DFT results

Ca2FeRh2 [Immm]
functional: r2SCAN
Fe–Rh nearest-neighbor distance: 2.48 Å
Ca–Rh nearest-neighbor distance: 3.01 Å

As2Ba2CuO8 [C2/m, no. 12]
functional: r2SCAN+U
As–O nearest-neighbor distance: 1.66 Å
Cu–O nearest-neighbor distance: 1.95 Å
Ba–O nearest-neighbor distance: 2.61 Å

Al5Ba5Zn [P-6m2, no. 187]
functional: r2SCAN
d_NN(Al–Al): 2.73 Å
Ba–Al nearest-neighbor distance: 3.49 Å
Ba–Zn nearest-neighbor distance: 3.49 Å

Ba2HfS4 [P21/m]
functional: r2SCAN+rVV10
Hf–S nearest-neighbor distance: 2.36 Å
Ba–S nearest-neighbor distance: 3.14 Å